Calculated properties

## RhRu (Pm-3m)
DFT-PBEsol results
net moment m per formula unit: 0.48 μB

## BaMg2Cd2Te5 (P-4m2)
DFT-PBEsol results
magnetic moment per formula unit: 0.00 μB

## delafossite AuAlO<sub>2</sub> (R-3m)
r2SCAN+rVV10 results
total magnetic moment: 0.00 μB/formula unit

## KNaSiF<sub>6</sub> (P312)
DFT-r2SCAN results
total spin moment per formula unit: 0.00 μB

## NbRhBi (F-43m)
DFT-HSE06 results
remark: another spin order may be lower
total spin moment per formula unit: 1.00 μB

## SnGe4Te5 (R3m)
HSE06+D3 results
magnetic moment: 0.00 μB/formula unit

## Fe4IrGa (P4/mmm)
DFT-r2SCAN results
magnetic moment per formula unit: 11.62 μB

## MgSnAsP (Cc)
DFT-r2SCAN results
net magnetic moment: 0.00 μB/formula unit

## Er6AcIr2Po2 (Imm2)
DFT-r2SCAN results
remark: 4f moments left out
total magnetic moment per formula unit: 0.00 μB

## Ca<sub>2</sub>FeO<sub>3</sub>I (P4/nmm)
r2SCAN+rVV10 results
total magnetic moment per formula unit: 0.00 μB

## CdSb<sub>7</sub>As (P3m1)
r2SCAN+rVV10 results
total magnetic moment: 0.00 μB per formula unit

## Na<sub>2</sub>ZnSbI (P4/nmm)
DFT-r2SCAN results
net moment per formula unit: 0.00 μB